First-principles data

At the r²SCAN+rVV10 level, amorphous Ge31Ga11Se58 (remark: a learned potential made the glass; this method failed its lab check; its conductivities tend to be low) shows an Allen-Feldman thermal conductivity at 100 K of 0.170 W/m-K, an Allen-Feldman thermal conductivity at 150 K of 0.184 W/m-K, an Allen-Feldman thermal conductivity at 200 K of 0.189 W/m-K, an Allen-Feldman thermal conductivity at 250 K of 0.192 W/m-K, an Allen-Feldman thermal conductivity at 400 K of 0.196 W/m-K and an Allen-Feldman thermal conductivity at 500 K of 0.197 W/m-K.